DFT results

## InSbF6 (C2/m, No. 12)
PBEsol results
volume of the conventional unit cell: 293.5 Å³
number of formula units Z: 2

## cubic argentous oxide
PBE results
volume of the conventional unit cell: 111.3 Å³
number of atoms in the cell: 6

## Cu3V4O12 (Im-3, No. 204)
r2SCAN results
volume of the conventional unit cell: 369.0 Å³
number of atoms in the cell: 38

## D019 Ti3In (P63/mmc)
r²SCAN+rVV10 results
volume of the conventional unit cell: 144.9 Å³
number of formula units Z: 2
volume per atom: 18.11 Å³

## Li2Ga2Se3Te (C2, No. 5)
r2SCAN results
volume of the conventional unit cell: 398.4 Å³
number of formula units Z: 2

## RbNaLiP (R3m, No. 160)
mBEEF results
volume of the conventional unit cell (hexagonal axes): 337.3 Å³
number of atoms in the cell: 12

## RbCaSbCl6 (P312, No. 149)
PET-OMAD-S+D3(BJ) (machine-learned potential) results
remark: doubtful: it relaxed to a cell whose proportions differ from the given one's by over 8%
volume of the conventional unit cell: 277.4 Å³
number of formula units Z: 1

## Al4SnSb2Se (I-42m, No. 121)
r2SCAN results
volume of the conventional unit cell (16 atoms): 451.0 Å³
volume per atom: 28.19 Å³

## Ba3Au2P4 (C2/m, No. 12)
rev-vdW-DF2 results
volume of the conventional unit cell (Z = 2): 456.9 Å³
volume per atom: 25.39 Å³

## CsKNaP (P-3m1, No. 164)
LDA results
volume of the conventional unit cell: 250.0 Å³
number of formula units Z: 2

## cubic tungstic oxide
LDA results
volume of the conventional unit cell: 54.21 Å³
number of atoms in the cell: 4
volume per atom: 13.55 Å³

## MgO (Fm-3m)
PBE+D3(BJ) results
volume of the conventional unit cell: 74.29 Å³
number of formula units Z: 4

## Ca6MgNi2 (Immm, No. 71)
r2SCAN results
volume of the conventional unit cell: 1072 Å³
number of atoms in the cell: 36

## Pb2SeS3 (Cmmm)
PET-MAD-S 1.6 (machine-learned potential) results
volume of the conventional unit cell: 596.6 Å³
number of formula units Z: 4

## Cs3ScV2O8 (P-3m1, No. 164)
r2SCAN results
volume of the conventional unit cell (Z = 1): 252.7 Å³
volume per atom: 18.05 Å³

## Mn2Pd8S (P4/mmm, No. 123)
r2SCAN results
volume of the conventional unit cell: 165.3 Å³
number of atoms in the cell: 11